{"compound": "rhombohedral Zn₂InSbO₆", "space_group": "R3, no. 146", "method": "r²SCAN", "position of the strongest Raman peak [cm⁻¹]": 701, "strongest Raman peak area as % of total spectral area": 37, "scattering efficiency of the most intense Raman band [×10⁻⁹ per cm per sr]": 110, "Raman scattering efficiency dS/dΩ summed over all modes [×10⁻⁹ per cm per sr]": 310, "⟨ε∞⟩": 4.30}
{"compound": "monoclinic Mg₃TeSe₂", "space_group": "Cc, no. 9", "method": "r²SCAN+rVV10 and r²SCAN", "position of the strongest Raman peak [cm⁻¹]": 276, "strongest Raman peak area as % of total spectral area": 23, "scattering efficiency of the most intense Raman band [×10⁻⁹ per cm per sr]": 34, "Raman scattering efficiency dS/dΩ summed over all modes [×10⁻⁹ per cm per sr]": 140, "⟨ε∞⟩": 4.54}
{"compound": "trigonal tungsten molybdenum sulfide (WMo₂S₆)", "space_group": "P3m1, no. 156", "method": "r²SCAN+rVV10 and r²SCAN", "position of the strongest Raman peak [cm⁻¹]": 384, "strongest Raman peak area as % of total spectral area": 24, "scattering efficiency of the most intense Raman band [×10⁻⁹ per cm per sr]": 800, "Raman scattering efficiency dS/dΩ summed over all modes [×10⁻⁹ per cm per sr]": 3300, "⟨ε∞⟩": 10.83}
{"compound": "orthorhombic lanthanum bismuth titanium oxide (La₂Bi₂Ti₃O₁₂)", "space_group": "Fmm2, no. 42", "method": "r²SCAN", "position of the strongest Raman peak [cm⁻¹]": 248, "strongest Raman peak area as % of total spectral area": 19, "scattering efficiency of the most intense Raman band [×10⁻⁹ per cm per sr]": 510, "Raman scattering efficiency dS/dΩ summed over all modes [×10⁻⁹ per cm per sr]": 2600, "⟨ε∞⟩": 5.73}
{"compound": "triclinic ZnIn₃AsTe₄", "space_group": "P1, no. 1", "method": "r²SCAN+rVV10 and r²SCAN", "position of the strongest Raman peak [cm⁻¹]": 90, "strongest Raman peak area as % of total spectral area": 44, "scattering efficiency of the most intense Raman band [×10⁻⁹ per cm per sr]": 13000, "Raman scattering efficiency dS/dΩ summed over all modes [×10⁻⁹ per cm per sr]": 30000, "⟨ε∞⟩": 9.39}
{"compound": "monoclinic ZnGeAsP", "space_group": "Cc, no. 9", "method": "r²SCAN", "position of the strongest Raman peak [cm⁻¹]": 232, "strongest Raman peak area as % of total spectral area": 27, "scattering efficiency of the most intense Raman band [×10⁻⁹ per cm per sr]": 4100, "Raman scattering efficiency dS/dΩ summed over all modes [×10⁻⁹ per cm per sr]": 15000, "⟨ε∞⟩": 11.81}
{"compound": "GePN3", "space_group": "P21", "method": "r²SCAN", "position of the strongest Raman peak [cm⁻¹]": 272, "strongest Raman peak area as % of total spectral area": 33, "scattering efficiency of the most intense Raman band [×10⁻⁹ per cm per sr]": 240, "Raman scattering efficiency dS/dΩ summed over all modes [×10⁻⁹ per cm per sr]": 720, "⟨ε∞⟩": 4.36}
{"compound": "rhombohedral double perovskite Ba₂BiSbO₆", "method": "r²SCAN", "position of the strongest Raman peak [cm⁻¹]": 685, "strongest Raman peak area as % of total spectral area": 66, "scattering efficiency of the most intense Raman band [×10⁻⁹ per cm per sr]": 1100, "Raman scattering efficiency dS/dΩ summed over all modes [×10⁻⁹ per cm per sr]": 1700, "⟨ε∞⟩": 4.90}
{"compound": "La5InSe8", "space_group": "I-4", "method": "r²SCAN+rVV10 and r²SCAN", "position of the strongest Raman peak [cm⁻¹]": 120, "strongest Raman peak area as % of total spectral area": 19, "scattering efficiency of the most intense Raman band [×10⁻⁹ per cm per sr]": 1900, "Raman scattering efficiency dS/dΩ summed over all modes [×10⁻⁹ per cm per sr]": 9800, "⟨ε∞⟩": 9.42}
{"compound": "orthorhombic barium nickel oxide (BaNiO₂)", "space_group": "Cmcm, no. 63", "method": "r²SCAN+U and r²SCAN", "position of the strongest Raman peak [cm⁻¹]": 343, "strongest Raman peak area as % of total spectral area": 60, "scattering efficiency of the most intense Raman band [×10⁻⁹ per cm per sr]": 950, "Raman scattering efficiency dS/dΩ summed over all modes [×10⁻⁹ per cm per sr]": 1600, "⟨ε∞⟩": 4.58}
{"compound": "orthorhombic Ga₅As₂PS₃", "space_group": "Pmm2, no. 25", "method": "r²SCAN", "position of the strongest Raman peak [cm⁻¹]": 121, "strongest Raman peak area as % of total spectral area": 34, "scattering efficiency of the most intense Raman band [×10⁻⁹ per cm per sr]": 1100, "Raman scattering efficiency dS/dΩ summed over all modes [×10⁻⁹ per cm per sr]": 3400, "⟨ε∞⟩": 7.61}
{"compound": "triclinic Sr₃Si₂B₆O₁₆", "space_group": "P1̄, no. 2", "method": "r²SCAN", "position of the strongest Raman peak [cm⁻¹]": 217, "strongest Raman peak area as % of total spectral area": 9, "scattering efficiency of the most intense Raman band [×10⁻⁹ per cm per sr]": 7.7, "Raman scattering efficiency dS/dΩ summed over all modes [×10⁻⁹ per cm per sr]": 82, "⟨ε∞⟩": 2.81}
{"compound": "trigonal aluminum orthoarsenate", "space_group": "P3₁21, no. 152", "method": "r²SCAN", "position of the strongest Raman peak [cm⁻¹]": 416, "strongest Raman peak area as % of total spectral area": 38, "scattering efficiency of the most intense Raman band [×10⁻⁹ per cm per sr]": 95, "Raman scattering efficiency dS/dΩ summed over all modes [×10⁻⁹ per cm per sr]": 250, "⟨ε∞⟩": 2.56}
{"compound": "orthorhombic AgB₃O₅", "space_group": "Pna2₁, no. 33", "method": "r²SCAN", "position of the strongest Raman peak [cm⁻¹]": 98, "strongest Raman peak area as % of total spectral area": 28, "scattering efficiency of the most intense Raman band [×10⁻⁹ per cm per sr]": 46, "Raman scattering efficiency dS/dΩ summed over all modes [×10⁻⁹ per cm per sr]": 160, "⟨ε∞⟩": 3.27}
{"compound": "zincospiroffite (Zn₂Te₃O₈)", "method": "r²SCAN", "position of the strongest Raman peak [cm⁻¹]": 718, "strongest Raman peak area as % of total spectral area": 30, "scattering efficiency of the most intense Raman band [×10⁻⁹ per cm per sr]": 500, "Raman scattering efficiency dS/dΩ summed over all modes [×10⁻⁹ per cm per sr]": 1700, "⟨ε∞⟩": 4.06}
{"compound": "LaY15O24", "space_group": "C2", "method": "r²SCAN", "position of the strongest Raman peak [cm⁻¹]": 367, "strongest Raman peak area as % of total spectral area": 21, "scattering efficiency of the most intense Raman band [×10⁻⁹ per cm per sr]": 46, "Raman scattering efficiency dS/dΩ summed over all modes [×10⁻⁹ per cm per sr]": 220, "⟨ε∞⟩": 3.77}